Simulation summary

Compound & Space group & Method & Calculated band gap [eV] \\
\hline
Y$_{5}$SiSe$_{4}$ & I4/m, tetragonal & HSE06 & 0.00 \\